First-principles data

With HSE12s, we obtain for monoclinic CoPt3 (No. 12) a unit cell volume (8 atoms) of 118.5 Å³ and a volume per atom of 14.81 Å³.

With MACE-MPA-0 (machine-learned potential), we obtain for CdZnS2 (R3m) a unit cell volume (hexagonal axes, 12 atoms) of 277.6 Å³.

With MACE-MPA-0 (machine-learned potential), we obtain for Ge5SSe2Te2 (R3m) a volume of the unit cell (hexagonal axes) of 713.3 Å³ and a number of atoms in the cell of 30.

Calculations on monoclinic (C6H16O2N2)(HI2O6)(IO3) (No. 4) with r²SCAN+rVV10 yield a conventional cell volume (78 atoms) of 744.9 Å³.

Calculations on Ruddlesden–Popper Na2La2Ti3O10 with PET-OMAD-S (machine-learned potential) yield a conventional cell volume of 421.9 Å³, a number of atoms in the cell of 34 and a volume per atom of 12.41 Å³.

With AFQMC, we obtain for Na4HF3 (Pm-3m) a unit cell volume of 100.6 Å³ and a number of atoms in the cell of 8.

Calculations on TiMoS4 (P-6m2) with PBE+D3(BJ) yield a volume of the unit cell (Z = 1) of 106.7 Å³ and a volume per atom of 17.78 Å³.

With rev-vdW-DF2, we obtain for tetragonal La4Ag3Zn (No. 123) a cell volume V (Z = 1) of 214.6 Å³.

With DFT (r2SCAN), we obtain for orthorhombic BiAuOSe (No. 67) a cell volume V of 314.1 Å³ and a number of formula units Z of 4.

With DFT (PBE), we obtain for Fe7Co (Cmmm) a unit cell volume (16 atoms) of 182.5 Å³ and a volume per atom of 11.40 Å³.

With DFT (r2SCAN), we obtain for orthorhombic TaNi3 (No. 59) a cell volume of 96.20 Å³ and a number of formula units Z of 2.

Calculations on rhombohedral Si7Ge2Sn5 (No. 160) with SOGGA11 yield a unit cell volume (hexagonal axes, Z = 3) of 1065 Å³ and a volume per atom of 25.35 Å³.

Calculations on rhombohedral Ag2ZrCl6 (No. 148) with r²SCAN+D3(BJ) yield a unit cell volume (hexagonal axes) of 657.3 Å³ and a number of atoms in the cell of 27.

With r²SCAN+rVV10, we obtain for Ir2Ni (P-3m1) a volume of the unit cell of 39.07 Å³, a number of atoms in the cell of 3 and a volume per atom of 13.02 Å³.

With DFT (r2SCAN), we obtain for orthorhombic CaCu5In7 (No. 44) a volume of the unit cell of 488.5 Å³ and a number of atoms in the cell of 26.

Calculations on trigonal La3Mg2Ga (No. 164) with DFT (r2SCAN) yield a cell volume (6 atoms) of 177.4 Å³.

Calculations on triclinic Zn4Si4Bi6SbP (No. 1) with PET-OMat-S+D3(BJ) (machine-learned potential) yield a cell volume V of 453.3 Å³ and a number of formula units Z of 1.

Calculations on orthorhombic InSe (indium monoselenide) (No. 58) with DFT (PBE) yield a unit cell volume of 230.3 Å³, a number of atoms in the cell of 8 and a volume per atom of 28.79 Å³.

With DFT (r2SCAN), we obtain for orthorhombic SiN (silicon mononitride) (No. 58) a unit-cell volume of 99.60 Å³ and a number of atoms in the cell of 8.

With DFT (PBEsol), we obtain for Cu2Ga2SeTe3 (C2) a volume of the unit cell of 405.8 Å³, a number of formula units Z of 2 and a volume per atom of 25.36 Å³.

With MACE-MPA-0 (machine-learned potential), we obtain for L12 TiRh3 a conventional cell volume of 57.64 Å³ and a number of atoms in the cell of 4.

Calculations on orthorhombic Sc7Rh2Te2 (No. 44) with r²SCAN+rVV10 yield a volume of the conventional unit cell (Z = 2) of 479.4 Å³.

Calculations on orthorhombic TiZr2TaSi4 (No. 47) with DFT (PBE) yield a cell volume V (8 atoms) of 133.3 Å³.

With Hartree-Fock, we obtain for MgZnTi2O6 (R3) a volume of the conventional unit cell (hexagonal axes) of 311.8 Å³, a number of atoms in the cell of 30 and a volume per atom of 10.39 Å³.

With OFR2, we obtain for hexagonal FePdS2 (No. 187) (remark: doubtful) a cell volume (Z = 1) of 61.12 Å³.

Calculations on MgMo5Se8 (F-43m) with MACE-MPA-0 (machine-learned potential) yield a volume of the conventional unit cell (56 atoms) of 1213 Å³ and a volume per atom of 21.67 Å³.

Calculations on hexagonal Fe6In2SnSb (No. 187) with DFT (r2SCAN) yield a unit cell volume of 170.6 Å³ and a number of formula units Z of 1.

Calculations on Mn2AlGe2 (Cmmm) with DFT (r2SCAN) yield a volume of the conventional unit cell of 2370 Å³ and a number of formula units Z of 28.

With r²SCAN+SOC, we obtain for Ga3NAsSb (Imm2) a unit cell volume (Z = 2) of 241.2 Å³ and a volume per atom of 20.10 Å³.

With OFR2, we obtain for orthorhombic BaSrPt2Ge6 (No. 38) a conventional cell volume of 413.9 Å³ and a number of formula units Z of 2.

With DFT (r2SCAN), we obtain for monoclinic LaPd2H3 (No. 9) a unit cell volume of 317.0 Å³ and a number of atoms in the cell of 24.

Calculations on tetragonal VSb (vanadium antimonide) (No. 129) with r²SCAN+rVV10 yield a volume of the conventional unit cell of 85.88 Å³ and a number of formula units Z of 2.